Pa4Ge3 [I-43d] | DFT-r2SCAN | unit cell volume (28 atoms) 658.8 Å³
NaPN2 [Fd-3m] | DFT-r2SCAN | unit cell volume 395.3 Å³ | number of formula units Z 8
KBaHg6 [P-6m2] | DFT-r2SCAN | unit cell volume (Z = 1) 240.3 Å³
C13H12N2O2 [P-1] | rVV10 | unit cell volume 528.7 Å³ | number of atoms in the cell 58
NaHf5Ge5Sb5 [P4/nmm] | r2SCAN+rVV10 | unit cell volume (32 atoms) 666.6 Å³ | volume per atom 20.83 Å³
PtCu3 [Pm-3m] | DFT-r2SCAN | unit cell volume 50.56 Å³ | number of formula units Z 1
InNiSe2 [P-6m2] | DFT-PBEsol | unit cell volume 84.30 Å³ | number of atoms in the cell 4
AuIn4S3 [Pmmn] | r2SCAN+rVV10 | unit cell volume (16 atoms) 387.8 Å³